Calculated properties

F as an interstitial at the interface of C49-TiSi2(010) on Si0.5Ge0.5(001), 1.62×10¹⁴ per cm² by DFT (r2SCAN) (remark: another sort of site lies lower; an idealized interface; this method failed its lab check) => energy relative to the main interface site (as an interstitial, in the interior of Si0.5Ge0.5) 1.98 eV, energy relative to the main interface site (as an interstitial, in the interface) 0.00 eV, energy relative to the main interface site (in place of Si, in the first atomic layer of C49-TiSi2) -0.20 eV, energy relative to the main interface site (in place of Si, in the interior of C49-TiSi2) 2.26 eV, energy relative to the main interface site (as an interstitial, in the interior of C49-TiSi2) 3.75 eV
B incorporated on Ga or In sites at the In$_{0.5}$Ga$_{0.5}$As/InP(001) heterojunction interface, 1.43×10¹⁴ per cm² by DFT (r2SCAN) => energy relative to the main interface site (in place of Ga, in the interior of In0.5Ga0.5As) 0.17 eV